{"compound": "Fe2AlGe", "space_group": "Fm-3m", "method": "PBEsol+DMFT", "electronic heat capacity coefficient γ [mJ/(mol K²)]": 13.812}
{"compound": "Hf2TaRh", "space_group": "P4/mmm, #123", "method": "r²SCAN", "energy above hull [meV/atom]": 32, "cohesive energy [eV/atom]": 6.98, "states at Fermi level [per eV per atom]": 0.69, "unenhanced Sommerfeld coefficient [mJ/(mol K²)]": 6.52, "density [g/cm³]": 14.41, "formation energy with spin-orbit coupling [eV/atom]": -0.457}
{"compound": "La3Pd3Ga", "space_group": "C2/m, #12", "method": "r²SCAN", "energy above hull [meV/atom]": 46, "cohesive energy [eV/atom]": 4.67, "states at Fermi level [per eV per atom]": 0.78, "unenhanced Sommerfeld coefficient [mJ/(mol K²)]": 12.95, "density [g/cm³]": 7.84}
{"compound": "ScAl(BO3)2", "space_group": "R-3, #148", "method": "r²SCAN", "isochoric heat capacity (50 K) [J/(mol K)]": 6, "isochoric heat capacity (100 K) [J/(mol K)]": 37, "isochoric heat capacity (200 K) [J/(mol K)]": 104, "isochoric heat capacity (298 K) [J/(mol K)]": 147, "isochoric heat capacity (600 K) [J/(mol K)]": 208, "isochoric heat capacity (1000 K) [J/(mol K)]": 232}